Computed values

At the MACE-MPA-0 (machine-learned potential) level, Heusler ZnCo2Ge shows a conventional cell volume (16 atoms) of 189.9 Å³ and a volume per atom of 11.87 Å³.
At the DFT (PBE) level, MnNiGe [No. 189] shows a cell volume (9 atoms) of 118.7 Å³.
At the DFT-LDA level, In10Al2AsPSb10 [No. 1] shows a cell volume V of 756.4 Å³ and a number of formula units Z of 1.
At the DFT (PBEsol) level, HfNb2Si2C5 [No. 156] shows a cell volume V of 127.8 Å³ and a number of formula units Z of 1.
At the HSE06 hybrid DFT level, Cu2In2SeS3 [No. 5] shows a unit cell volume of 357.3 Å³ and a number of formula units Z of 2.
At the r2SCAN meta-GGA level, As4TeO13 [No. 74] shows a volume of the unit cell of 1237 Å³, a number of atoms in the cell of 72 and a volume per atom of 17.18 Å³.
At the r2SCAN meta-GGA level, ZrNiAl [P-62m] shows a conventional cell volume (Z = 3) of 142.6 Å³ and a volume per atom of 15.84 Å³.
According to r2SCAN meta-GGA, LaAuSn [No. 186] has a unit cell volume (Z = 2) of 158.3 Å³.
According to DFT-LDA, InCuO [Cmme] has a cell volume (Z = 4) of 193.1 Å³.
According to PBE+D3(BJ), Pt6SeS5Te6 [No. 157] has a unit cell volume (18 atoms) of 368.0 Å³ and a volume per atom of 20.45 Å³.
According to PET-OMAD-S (machine-learned potential), HfSiO4 [Cmmm] has a unit cell volume of 121.2 Å³ and a number of atoms in the cell of 12.
According to r²SCANh, zincblende MgS has a unit cell volume of 181.1 Å³ and a number of atoms in the cell of 8.